| Formula | Symmetry | System | Method | Remark | Result |
|---|---|---|---|---|---|
| In$_{0.375}$Al$_{0.625}$P/Cd$_{0.5625}$Mg$_{0.4375}$S interface, strained to Al$_{0.9375}$Ga$_{0.0625}$As (110) | - | - | HSE06 with spin–orbit coupling | this method failed a lab check: barrier for electrons | electron barrier from the first layer into the second -0.360 eV |
| chalcopyrite CuAlTe$_2$(001) on a tetragonal Sr$_3$Ti$_2$O$_7$(001) substrate | - | - | r2SCAN+rVV10 | - | shortest distance across 2.74 Å |
| K3SrCe2O6 | C2/m | - | r2SCAN+U | - | formation energy -2.9 eV per atom |
| ScCoSi$_3$ | Cmmm, #65 | - | r²SCAN | - | interband ε2 (0.5 eV) 50; interband ε2 (0.75 eV) 25; interband ε2 (1 eV) 15; interband ε2 (1.25 eV) 13; interband ε2 (1.5 eV) 11; interband ε2 (2 eV) 14 |
| V$_5$Pt | P$\bar{1}$, #2 | - | LDA | - | density of states within about 0.4 eV of the Fermi level 0.895 states/eV per atom |
| Ca3F7 | C2/m | - | r2SCAN shifted to the HSE06 gap | - | refractive index at 589 nm (at 27° from c) 1.48; refractive index at 589 nm (along b) 1.50; refractive index at 589 nm (at 31° from a) 2.10 |
| BaV$_2$SbO$_8$ | P$\bar{3}$, #147 | - | r2SCAN+U | - | formation energy -2.4 eV per atom |
| antimony thiophosphate (SbPS$_4$) | P$\bar{1}$, #2 | point defect Co$_{\mathrm{Sb}}$, most favourable growth environment for this defect, position 2i, (x, y, z) = (0.41, 0.48, 0.84) | r2SCAN+rVV10 with HSE06 band edges | further charges may be stable | formation energy with Fermi level at valence band top (charge 0) 0.90 eV; formation energy with Fermi level at valence band top (charge -1) 2.08 eV; formation energy with Fermi level at valence band top (charge -2) 5.04 eV |